Computed values

With HSE, we obtain for Li2AgSbBr6 (R3) a calculated least direct gap of 3.52 eV, a calculated band gap with spin-orbit coupling of 3.10 eV and a calculated least direct gap with spin-orbit coupling of 3.31 eV.
With HSE, we obtain for CsUO3Cl (P2_1/m) a calculated least direct gap of 3.79 eV, a calculated band gap with spin-orbit coupling of 3.23 eV and a calculated least direct gap with spin-orbit coupling of 3.23 eV.
Calculations on LiAgThSe3 (lithium silver thorium selenide) (Cmcm) with HSE yield a calculated least direct gap of 2.66 eV, a calculated band gap with spin-orbit coupling of 2.36 eV and a calculated least direct gap with spin-orbit coupling of 2.63 eV.
With r²SCAN, we obtain for Ca2Al2SiO7 (P2_1) a calculated least direct gap of 5.46 eV.
With HSE, we obtain for KLiRhF6 (potassium lithium rhodium fluoride) (P312) a calculated least direct gap of 2.27 eV.
Calculations on CaBiO3 (calcium bismuth oxide) (P2_1/c) with HSE yield a calculated least direct gap of 2.26 eV, a calculated band gap with spin-orbit coupling of 1.45 eV and a calculated least direct gap with spin-orbit coupling of 2.13 eV.
With GW (G₀W₀@r2SCAN), we obtain for ZnSiAsP (I212121) a calculated least direct gap of 2.01 eV, a quasiparticle weight at valence top of 0.78, a quasiparticle weight at conduction bottom of 0.80, a calculated band gap with spin-orbit coupling of 1.92 eV and a calculated least direct gap with spin-orbit coupling of 1.98 eV.
With r²SCAN, we obtain for K4BaF6 (R-3c) a calculated least direct gap of 6.23 eV.